Simulation summary

* Ba₂Sb₃AsP₂ (space group P1): PBEsol mean atomic volume 29.6 Å^3/atom
* Cd₂ZnS₃ (space group Imm2), (010) facet, CdS termination above ZnS: r2SCAN out-of-plane displacement of outer sulfur atoms (positive away from the slab centre) 0.16 Å, out-of-plane displacement of outer cadmium atoms (positive away from the slab centre) -0.47 Å
* Y₁₁Si₁₀ (space group I4/mmm): r2SCAN calculated bandgap 0.00 eV
* neodymium oxyfluoride (NdOF) (space group Pnma), evaluated at temperature T = 300 K: r2SCAN median heat-carrier MFP 6.5 nm, median group velocity v_g of the heat carriers 2.3 km/s, median phonon lifetime (heat-carrying modes) 2.6 ps
* ordered In₀.₂Al₀.₈Sb (space group Imm2), Sb self-interstitial, in the growth regime where the defect forms most readily: r²SCAN+rVV10 with HSE06 band edges (remark: further charges may be stable) defect formation energy with E_F halfway between the VBM and CBM 3.10 eV
* Cd₂ZnTe₂Se (space group Cmc2₁): r²SCAN+rVV10 magnetization M 0.00 Bohr magnetons per atom
* BaEuO2 (space group R-3m): r2SCAN (remark: the magnetic order is undecided) maximum local magnetic moment 6.56 μB, spontaneous magnetization 0.00 T, magnitude of the spin polarisation P at the Fermi energy 0.00 %, ferromagnetic stabilization energy relative to the lowest competing magnetic order -1 meV per magnetic atom
* lecontite (NH₄NaSO₄·2H₂O): r²SCAN and r²SCAN+rVV10 highest polar LO phonon frequency 3597 cm-1
* Bi(SH)S (space group Pnma): HSE06 calculated bandgap 2.51 eV
* Zr₂MoRu (space group Fm-3m): r2SCAN magnetization M 0.00 Bohr magnetons per atom
* Rb₂YUS₄ (space group P2/m): r²SCAN+rVV10 ⟨V_Bader⟩(Rb) 27.4 Å3, ⟨V_Bader⟩(Y) 14.9 Å3, ⟨V_Bader⟩(U) 21.6 Å3, ⟨V_Bader⟩(S) 32.7 Å3
* ordered W₀.₇₅Mo₀.₂₅Se₂ (space group P-6m2): r²SCAN+rVV10 (remark: without LO-TO splitting) highest phonon wavenumber at q = 0 (without LO–TO splitting) 355 cm-1